Simulation summary

When holes in HfS2 (Fd-3m) is calculated with HSE06+SOC, the maximum power factor per unit relaxation time (PF/τ) for Seebeck magnitudes ≥ 100 μV/K at room temperature is 7.4 ×10¹⁰ W/(m K² s). We ran r2SCAN+SOC on electrons as charge carriers in CaWON₂ (P1, #1) (remark: The undoped crystal's own electrons and holes change the coefficient by 10 μV/K or more up to 10¹⁸ per cm³ at 900 K, and the second set's often at heavier doping and lower temperature too. Those values hang on the gap, and on giving electrons and holes the same relaxation time. r2SCAN usually makes a gap too narrow. HSE06 gives these bands a gap of 1.62 eV) and found that its highest power factor normalised by the relaxation time at room temperature is 10 ×10¹⁰ W/(m K² s), its highest power factor normalised by the relaxation time at 600 K is 23 ×10¹⁰ W/(m K² s) and its highest power factor normalised by the relaxation time at 900 K is 32 ×10¹⁰ W/(m K² s).